Computed values

We ran r²SCAN on Sr6Pt2Ag in P-31m and found that its field gradient Vzz (Sr) is 4.82 ×10²¹ V/m², its field gradient's asymmetry (Sr) is 0.77, its quadrupole coupling size (Sr) is 35.6 MHz, its highest NQR line (Sr) is 5.63 MHz and its field gradient's asymmetry (Ag) is 0.00.
When BaRhBiSb in P4/nmm is calculated with r²SCAN+rVV10, the field gradient Vzz (Bi) is -102 ×10²¹ V/m², the field gradient's asymmetry (Bi) is 0.00, the quadrupole coupling size (Bi) is 1041 MHz, the highest NQR line (Bi) is 174 MHz, the field gradient Vzz (Sb) is -2.32 ×10²¹ V/m² and the field gradient's asymmetry (Sb) is 0.00.
We ran r²SCAN on YHf₂B₆ in P6/mmm and found that its field gradient Vzz (Y) is 2.07 ×10²¹ V/m², its field gradient's asymmetry (Y) is 0.00, its field gradient Vzz (Hf) is 10.1 ×10²¹ V/m², its field gradient's asymmetry (Hf) is 0.00, its quadrupole coupling size (Hf) is 820 MHz and its highest NQR line (Hf) is 176 MHz.
When Tl₂(C₂H₂O₄)(C₂O₄) in P2₁/c is calculated with r²SCAN+rVV10, the field gradient Vzz (Tl) is -6.87 ×10²¹ V/m², the field gradient's asymmetry (Tl) is 0.88, the field gradient Vzz (H) is 2.00 ×10²¹ V/m², the field gradient's asymmetry (H) is 0.10, the quadrupole coupling size (H) is 0.138 MHz and the highest NQR line (H) is 0.107 MHz.
We ran r²SCAN on HfZrTiNi₂Pd₂As₄ in Pm and found that its field gradient Vzz (Hf) is -12.1 ×10²¹ V/m², its field gradient's asymmetry (Hf) is 0.78, its quadrupole coupling size (Hf) is 985 MHz, its highest NQR line (Hf) is 197 MHz, its field gradient Vzz (Zr) is -1.44 ×10²¹ V/m² and its field gradient's asymmetry (Zr) is 0.00.
We ran r²SCAN on LaMnPdSi₂ in I4̄m2 and found that its field gradient Vzz (Si) is -2.38 ×10²¹ V/m² and its field gradient's asymmetry (Si) is 0.91.
We ran r²SCAN on CaZn₂Al₂ in P4/nmm and found that its field gradient Vzz (Ca) is 1.14 ×10²¹ V/m², its field gradient's asymmetry (Ca) is 0.00, its quadrupole coupling size (Ca) is 1.12 MHz and its highest NQR line (Ca) is 0.241 MHz.
When Ba₂PtRhN₂ in Pmmm is calculated with r²SCAN, the field gradient Vzz (Ba) is -14.9 ×10²¹ V/m², the field gradient's asymmetry (Ba) is 0.01, the quadrupole coupling size (Ba) is 85.2 MHz, the highest NQR line (Ba) is 42.6 MHz, the field gradient Vzz (Rh) is -14.3 ×10²¹ V/m² and the field gradient's asymmetry (Rh) is 0.18.
When RbTbTe₂ in R3̄m is calculated with r²SCAN+rVV10, the field gradient Vzz (Rb) is -3.44 ×10²¹ V/m², the field gradient's asymmetry (Rb) is 0.00, the quadrupole coupling size (Rb) is 11.1 MHz, the highest NQR line (Rb) is 5.56 MHz, the field gradient Vzz (Te) is -0.45 ×10²¹ V/m² and the field gradient's asymmetry (Te) is 0.00.
When TaPd₃Au₄ in C2/m is calculated with r²SCAN, the field gradient Vzz (Ta) is 12.6 ×10²¹ V/m², the quadrupole coupling size (Ta) is 967 MHz and the highest NQR line (Ta) is 207 MHz.
We ran r²SCAN on Sr₂Pt₄AgZn₃ in P4̄m2 and found that its field gradient Vzz (Sr) is 1.65 ×10²¹ V/m², its field gradient's asymmetry (Sr) is 0.50, its quadrupole coupling size (Sr) is 12.1 MHz, its highest NQR line (Sr) is 1.98 MHz, its field gradient Vzz (Ag) is -0.76 ×10²¹ V/m² and its field gradient's asymmetry (Ag) is 0.00.
We ran r²SCAN on Ni₃RhSi₄ in Pm and found that its field gradient Vzz (Rh) is -3.98 ×10²¹ V/m² and its field gradient's asymmetry (Rh) is 0.65.
When VO2 in Pnma is calculated with r²SCAN+U, the field gradient Vzz (V) is 8.83 ×10²¹ V/m², the field gradient's asymmetry (V) is 0.05, the quadrupole coupling size (V) is 11.1 MHz and the highest NQR line (V) is 2.38 MHz.
When SrCaAg2F6 in P21/c is calculated with r²SCAN, the field gradient Vzz (Ag) is -6.07 ×10²¹ V/m², the field gradient's asymmetry (Ag) is 0.06, the field gradient Vzz (Sr) is 4.22 ×10²¹ V/m², the field gradient's asymmetry (Sr) is 0.26, the quadrupole coupling size (Sr) is 31.1 MHz and the highest NQR line (Sr) is 5.16 MHz.
We ran r²SCAN on BaSr3Ag2 in C2/m and found that its field gradient Vzz (Ba) is -3.03 ×10²¹ V/m², its field gradient's asymmetry (Ba) is 0.72, its quadrupole coupling size (Ba) is 17.3 MHz and its highest NQR line (Ba) is 9.35 MHz.
We ran r²SCAN on Zr₂Rh in I4/mmm and found that its field gradient Vzz (Zr) is 3.04 ×10²¹ V/m², its field gradient's asymmetry (Zr) is 0.00, its quadrupole coupling size (Zr) is 12.9 MHz, its highest NQR line (Zr) is 3.88 MHz, its field gradient Vzz (Rh) is -2.47 ×10²¹ V/m² and its field gradient's asymmetry (Rh) is 0.00.